According to r2SCAN+rVV10 shifted to the HSE06 gap, Na2LiCaCl5 [Cmc21] has a refractive index at 589 nm for light polarized along a of 1.66, a RI at 589 nm (along b) of 1.66 and an index of refraction for c-polarized light (589 nm) of 1.65. At the r2SCAN+U+rVV10 shifted to the HSE06 gap level, FeKRbCl4 [P2_1] shows a RI at 589 nm (along b) of 1.64, a refractive index (589 nm, nearly ⊥ bc plane) of 1.65 and a principal index of refraction at λ = 589 nm with vibration direction 7° from c of 1.65. At the r2SCAN shifted to the HSE06 gap with spin–orbit coupling level, Tl2IBr [P4/mmm] shows a RI at 589 nm (polarization ⊥ c) of 2.64 and an index of refraction for c-polarized light (589 nm) of 2.62. When Tl2IBr (phase not stated) is measured, the refractive index is 2.567 (at 589 nm). According to r2SCAN shifted to the HSE06 gap, Sr8Ni3N8 [C2/m] has a refractive index n at 7° from [010] (λ = 589 nm) of 2.53, a principal index of refraction at λ = 589 nm with vibration direction 6° from c of 2.95 and a refractive index (589 nm, nearly ⊥ bc plane) of 3.30.